Q: What does DFT-PBEsol give for PdCrO2 (space group R-3m)?
A: The ΔHf is -1.40 eV/atom.

Q: What does DFT-PBEsol give for PtAu2In (space group P4/mmm)?
A: The ΔHf is -0.20 eV/atom.

Q: What does DFT (r2SCAN) give for Y2MgPd9 (space group P4/mmm)?
A: The ΔHf is -0.73 eV/atom.

Q: What does DFT (r2SCAN) give for Sb3Te2 (space group R-3m)?
A: The ΔHf is -0.04 eV/atom.

Q: What does DFT (r2SCAN) give for La2Al2Ge3 (space group C2/m)?
A: The ΔHf is -0.69 eV/atom.

Task: estimate the MS-PBEl result for Hf3S4Te2 (space group P-3m1) (remark: doubtful: it includes the strain energy of another functional's geometry).
Answer: ΔHf -1.30 eV/atom

Task: estimate the DFT (r2SCAN) result for CaCuAl3 (space group I4mm).
Answer: ΔHf -0.33 eV/atom

Q: What does PET-OMAD-S (machine-learned potential) give for Cu2HgIn2Se3S2 (space group Cm)?
A: The ΔHf is -0.39 eV/atom.

Task: estimate the r2SCAN+rVV10 result for α-PtO2 (space group P-3m1).
Answer: ΔHf -0.60 eV/atom
Measurements on PtO2 (phase not stated) find a formation enthalpy of -134 kJ/mol (298 K).

Task: estimate the rSCAN result for Au2InBi2 (space group P63/mmc) (remark: doubtful: it includes the strain energy of another functional's geometry).
Answer: ΔHf -0.03 eV/atom

Q: What does DFT (r2SCAN) give for Ni7AlSb2P2 (space group I4/mmm)?
A: The ΔHf is -0.37 eV/atom.

Q: What does DFT (r2SCAN) give for double perovskite Sr2CoNbO6 (space group Fm-3m)?
A: The ΔHf is -2.81 eV/atom.

Task: estimate the DFT (r2SCAN) result for La2Au7Zn12 (space group P-3).
Answer: ΔHf -0.39 eV/atom

Q: What does r2SCAN+U give for Tl2CuF4 (space group I4/mmm)?
A: The ΔHf is -1.93 eV/atom.

Q: What does DFT (r2SCAN) give for CsCl-type MgTl?
A: The ΔHf is -0.03 eV/atom.
When it is measured, the formation enthalpy is -12 kcal/mol (298 K).

Task: estimate the DFT (LDA) result for AgRh3Cu6 (space group Pm) (remark: doubtful: it includes the strain energy of another functional's geometry).
Answer: ΔHf 0.15 eV/atom

Q: What does DFT (r2SCAN) give for Cu2AgAu2Ga2 (space group C2/m)?
A: The ΔHf is -0.07 eV/atom.

Q: What does hybrid DFT (HSE06) give for CsCaCO3F (space group P-6m2)?
A: The ΔHf is -2.47 eV/atom.

Q: What does DFT-PBEsol give for ZrPt2Ni (space group I4/mmm)?
A: The ΔHf is -0.85 eV/atom.

Task: estimate the DFT (r2SCAN) result for ScPd6Sb (space group P4/mmm).
Answer: ΔHf -0.62 eV/atom

Task: estimate the r2SCAN+rVV10 result for C6H5F (space group P43212).
Answer: ΔHf -0.20 eV/atom

Q: What does optB86b-vdW give for WSeS (space group P-3m1)?
A: The ΔHf is -0.71 eV/atom.

Task: estimate the optB88-vdW result for Al4P3Sb (space group R3m).
Answer: ΔHf -0.56 eV/atom

Task: estimate the DFT (r2SCAN) result for Mo2W3N5 (space group P-6m2).
Answer: ΔHf -0.27 eV/atom

Task: estimate the r2SCAN+rVV10 result for La3ScS6 (space group R-3).
Answer: ΔHf -2.40 eV/atom

Task: estimate the PBE0 result for GdAg2 (space group I4/mmm).
Answer: ΔHf -0.27 eV/atom

Task: estimate the hybrid DFT (HSE06) result for Pb5SnSe3S3 (space group P4/mmm).
Answer: ΔHf -0.53 eV/atom

Q: What does B3LYP give for BaGa2Si2O8 (space group C2/c)?
A: The ΔHf is -2.79 eV/atom.

Task: estimate the r2SCAN+rVV10 result for Li3CeY2Te6 (space group C2/m).
Answer: ΔHf -1.52 eV/atom

Q: What does PET-OMat (a learned potential that was trained on PBE), at its own relaxed structure and not DFT's give for eta-AuSn4 (space group Ccce)?
A: The ΔHf is -0.09 eV/atom.
In experiments on AuSn4 (phase not stated), the formation enthalpy is -9.25 kcal/mol, or -0.0802 eV/atom (298.15 K).

Task: estimate the DFT (r2SCAN) result for FePt5 (space group C2/m) (remark: doubtful: it includes the strain energy of another functional's geometry).
Answer: ΔHf -0.18 eV/atom

Q: What does r2SCAN+rVV10 give for a random alloy of Sb1.25Rh0.75Se3 (space group P1) (remark: The cell didn't keep the structure that is given, since its atoms moved up to 1.3 Å from their sites, so its values are those of a distorted form)?
A: The ΔHf is -0.30 eV/atom.